PdCu6Ag (P4/mmm, No. 123) was studied in r²SCAN, where its interband ε2 (3 eV) equals 8.3 and its interband ε2 (5 eV) equals 5.9. Within r²SCAN, Sc3RuIn3Si2 (P-62m, No. 189) is found to have an interband ε2 (3 eV) of 22 and an interband ε2 (5 eV) of 9.6. Ca2Mg2Zn (C2/c, No. 15) was studied in r²SCAN, where its interband ε2 (3 eV) equals 3.8 and its interband ε2 (5 eV) equals 3.4. Within r2SCAN+rVV10, BaFeC (P4/nmm, No. 129) is found to have an interband ε2 (3 eV) of 5.9 and an interband ε2 (5 eV) of 6.2. Mg3Pt2Sn2 (P63/mmc) was studied in r²SCAN, where its interband ε2 (3 eV) equals 9.3 and its interband ε2 (5 eV) equals 6.5. Sr2YAu2 (P4/mbm, No. 127) was studied in r²SCAN, where its interband ε2 (3 eV) equals 3.2 and its interband ε2 (5 eV) equals 5.7. SrCuBiSb (P4/nmm, No. 129) was studied in r2SCAN+rVV10, where its interband ε2 (3 eV) equals 11 and its interband ε2 (5 eV) equals 6.9. Within r²SCAN, Ba4SrSn3O12 (Im-3m, No. 229) is found to have an interband ε2 (3 eV) of 0.14 and an interband ε2 (5 eV) of 0.71. Y3Ga4 (Cmcm, No. 63) was studied in r²SCAN, where its interband ε2 (3 eV) equals 14 and its interband ε2 (5 eV) equals 9.4. Ac2AgIn3 (Cm) was studied in r²SCAN, where its interband ε2 (3 eV) equals 17 and its interband ε2 (5 eV) equals 4.7. Ba2SrPt4Sb3 (P-4m2, No. 115) was studied in r2SCAN+rVV10, where its interband ε2 (0.5 eV) equals 31, its interband ε2 (0.75 eV) equals 22, its interband ε2 (1 eV) equals 20, its interband ε2 (1.25 eV) equals 17, its interband ε2 (1.5 eV) equals 14 and its interband ε2 (2 eV) equals 13. Within r²SCAN, CaLaIrPd (F-43m) is found to have an interband ε2 (3 eV) of 10 and an interband ε2 (5 eV) of 7.6. Within r²SCAN, MoFe4Ru (F-43m, No. 216) is found to have an interband ε2 (3 eV) of 20 and an interband ε2 (5 eV) of 9.5. Within r²SCAN, Ag4ZnGa2 (Immm, No. 71) is found to have an interband ε2 (0.5 eV) of 103, an interband ε2 (0.75 eV) of 68, an interband ε2 (1 eV) of 61, an interband ε2 (1.25 eV) of 38, an interband ε2 (1.5 eV) of 25 and an interband ε2 (2 eV) of 15. YCu2ZnGa (Imm2, No. 44) was studied in r²SCAN, where its interband ε2 (0.5 eV) equals 60, its interband ε2 (0.75 eV) equals 40, its interband ε2 (1 eV) equals 31, its interband ε2 (1.25 eV) equals 24, its interband ε2 (1.5 eV) equals 15 and its interband ε2 (2 eV) equals 6.9. Within r²SCAN, La2HfZrPt2 (Ibam) is found to have an interband ε2 (3 eV) of 10 and an interband ε2 (5 eV) of 11. Within r²SCAN, ErB2C2 (P4/mbm, No. 127) is found to have an interband ε2 (3 eV) of 4.3 and an interband ε2 (5 eV) of 4.7. Within r²SCAN, Ni2RuIrAl4 (R-3m) is found to have an interband ε2 (0.5 eV) of 44, an interband ε2 (0.75 eV) of 31, an interband ε2 (1 eV) of 21, an interband ε2 (1.25 eV) of 17, an interband ε2 (1.5 eV) of 15 and an interband ε2 (2 eV) of 13. LaRuZn11 (C2/m, No. 12) was studied in r²SCAN, where its interband ε2 (0.5 eV) equals 93, its interband ε2 (0.75 eV) equals 64, its interband ε2 (1 eV) equals 51, its interband ε2 (1.25 eV) equals 37, its interband ε2 (1.5 eV) equals 28 and its interband ε2 (2 eV) equals 23. Zr6GaBi2 (P-62m, No. 189) was studied in r²SCAN, where its interband ε2 (0.5 eV) equals 31, its interband ε2 (0.75 eV) equals 35, its interband ε2 (1 eV) equals 38, its interband ε2 (1.25 eV) equals 32, its interband ε2 (1.5 eV) equals 29 and its interband ε2 (2 eV) equals 21. Sc3CoNi2 (P4/mmm, No. 123) was studied in r²SCAN, where its interband ε2 (0.5 eV) equals 13, its interband ε2 (0.75 eV) equals 14, its interband ε2 (1 eV) equals 17, its interband ε2 (1.25 eV) equals 19, its interband ε2 (1.5 eV) equals 13 and its interband ε2 (2 eV) equals 9.3. Ta5Mo4Mn (P4/mmm, No. 123) was studied in r²SCAN, where its interband ε2 (0.5 eV) equals 67, its interband ε2 (0.75 eV) equals 33, its interband ε2 (1 eV) equals 36, its interband ε2 (1.25 eV) equals 33, its interband ε2 (1.5 eV) equals 21 and its interband ε2 (2 eV) equals 18. Ba2Sc2Sb2As (I4/mmm, No. 139) was studied in r2SCAN+rVV10, where its interband ε2 (0.5 eV) equals 19, its interband ε2 (0.75 eV) equals 7.9, its interband ε2 (1 eV) equals 5.0, its interband ε2 (1.25 eV) equals 6.9, its interband ε2 (1.5 eV) equals 6.6 and its interband ε2 (2 eV) equals 10. Within r²SCAN, Sr5Si3 (I4/mcm, No. 140) is found to have an interband ε2 (3 eV) of 11 and an interband ε2 (5 eV) of 5.2. Within r²SCAN, Y5Sn2Ge2 (Cmce, No. 64) is found to have an interband ε2 (0.5 eV) of 16, an interband ε2 (0.75 eV) of 24, an interband ε2 (1 eV) of 30, an interband ε2 (1.25 eV) of 21, an interband ε2 (1.5 eV) of 19 and an interband ε2 (2 eV) of 13. NiGaGe (F-43m, No. 216) was studied in r²SCAN, where its interband ε2 (0.5 eV) equals 29, its interband ε2 (0.75 eV) equals 16, its interband ε2 (1 eV) equals 12, its interband ε2 (1.25 eV) equals 10, its interband ε2 (1.5 eV) equals 9.4 and its interband ε2 (2 eV) equals 11. VMnPd2 (P4/mmm, No. 123) was studied in r²SCAN, where its interband ε2 (3 eV) equals 16 and its interband ε2 (5 eV) equals 7.2. Within r2SCAN+rVV10, Y4Se3 (R-3m, No. 166) is found to have an interband ε2 (3 eV) of 3.2 and an interband ε2 (5 eV) of 5.7. Sc4Ru5Sn (P4/mmm, No. 123) was studied in r²SCAN, where its interband ε2 (3 eV) equals 13 and its interband ε2 (5 eV) equals 12. Within r²SCAN, TmNiGa (Pnma, No. 62) is found to have an interband ε2 (0.5 eV) of 85, an interband ε2 (0.75 eV) of 59, an interband ε2 (1 eV) of 33, an interband ε2 (1.25 eV) of 24, an interband ε2 (1.5 eV) of 21 and an interband ε2 (2 eV) of 18. Ba3Pt3Zn8 (Immm, No. 71) was studied in r²SCAN, where its interband ε2 (3 eV) equals 9.2 and its interband ε2 (5 eV) equals 4.4. ordered PdIn0.75Al0.25 (R3, No. 146) was studied in r²SCAN, where its interband ε2 (0.5 eV) equals 61, its interband ε2 (0.75 eV) equals 35, its interband ε2 (1 eV) equals 23, its interband ε2 (1.25 eV) equals 27, its interband ε2 (1.5 eV) equals 27 and its interband ε2 (2 eV) equals 21.